Computed values

According to r²SCAN, La2Rh5C3 [P4/mbm, tetragonal] has a mean La Bader volume of 20.1 Å3, a mean Rh Bader volume of 18.0 Å3 and a mean C Bader volume of 9.6 Å3. At the r²SCAN level, LiBaScSe3 [Cmcm, orthorhombic] shows an electron density-of-states effective mass of 0.64 mₑ, a NC (300 K) of 1.3e+19 per cm³, a ΔE to next CB of 0.38 eV, a hole effective mass mh* of 0.54 mₑ, a density-of-states mass md* for holes of 0.71 mₑ and a hole effective density of states (Nv) at 300 K of 1.5e+19 per cm³. According to r²SCAN, Cr2SiB2 [Cmmm] has a perceptual lightness L* of 80, an a* value of -1, a colour coordinate b* of 4 and a C*ab of 4. At the r²SCAN+rVV10 level, Ca6ZrSe8 [Fm-3m] shows a K/G of 1.48, a vl of 4.78 km s⁻¹, a shear sound velocity of 2.85 km s⁻¹, an average sound speed v_avg of 3.16 km s⁻¹, a Debye temperature of 314 K and a minimum lattice contribution to the thermal conductivity of 0.65 W/m-K. According to r²SCAN, Ba4Nb14O23 [Cmmm, orthorhombic] has a principal component of the electric field gradient at the barium site of -1.40 ×10²¹ V/m², a η of the EFG at Ba of 0.51, an unsigned quadrupole coupling constant (QCC) of Ba of 7.99 MHz and a highest Ba NQR frequency of 4.16 MHz. As measured, Bi2O3 (P21/c) has a static permittivity of 18.2 (298 K, at 2 MHz). At the PBEsol level, bismuth oxide [P-421c, tetragonal] shows a static relative permittivity of 36. According to r²SCAN, lead fluorosilicate [R-3m, rhombohedral] has a conduction-band effective mass of 0.85 mₑ. At the r²SCAN+rVV10 level, Tl6SeI4 [P4/mnc] shows a Tl RMS displacement per axis at 298 K of 0.180 Å, a Se RMS displacement per axis at 298 K of 0.138 Å and an I RMS displacement per axis at 298 K of 0.176 Å. According to r²SCAN, YMn8Fe4 [Cm, monoclinic] has an rms displacement of Y along the a axis at 298 K of 0.080 Å, a root mean square displacement (RMSD) of Y along the crystallographic b axis at 298 K of 0.073 Å, a root-mean-square displacement of yttrium along the c axis at 298 K of 0.079 Å, an rms displacement of Mn along the a axis at 298 K of 0.077 Å, a root mean square displacement (RMSD) of Mn along the crystallographic b axis at 298 K of 0.079 Å and a root-mean-square displacement of manganese along the c axis at 298 K of 0.077 Å. Measurements on Mg(NO3)2 (Pa-3) find a density of 2.3 g/cm³ (cubic, approximate). At the r²SCAN level, Mg(NO3)2 [Pa-3] shows an elastic shear modulus of 13.2 GPa, a Young's modulus E of 35.8 GPa, a Poisson's ratio of 0.36, a crystallographic density Dx of 2.29 g/cm^3, a K of 42.5 GPa and an elastic anisotropy index Aᵁ of 1.9. According to r²SCAN, the (01-1) surface of Ag16Cu8AuP7Se32 [P1] (remark: may be polar) has a specific surface energy of 0.2 J/m². At the r²SCAN+U level, Mg30NiFeO32 [P4/mmm, tetragonal] shows a mean Mg Bader volume of 4.5 Å3, a mean Ni Bader volume of 8.8 Å3, a mean Fe Bader volume of 8.9 Å3 and a mean O Bader volume of 13.9 Å3. According to r²SCAN, Ru2GaAs [P4/mmm, tetragonal] has a cell volume per atom of 14 Å^3/atom. At the r²SCAN level, ZrPdGa2 [Pnma, orthorhombic] shows a solar absorptance αs (opaque) of 44 %, a daylight transmittance of a 10 nm film of 17 %, a width of the photon-energy range with hyperbolic dispersion of 0.00 eV and an average imaginary part of the interband relative permittivity (800–2500 nm) of 34. According to r²SCAN+D4, GaAl4SbAs4 [Imm2] (at 6 GPa) has a lowest optical phonon frequency at Γ (imaginary shown as negative) of 55.58 1/cm. According to r²SCAN+rVV10, NaCl-type TbTe (100)/cubic Y3Al5O12 (100) (remark: this method failed a lab check: work of separation) has a separation work of 1.06 J/m².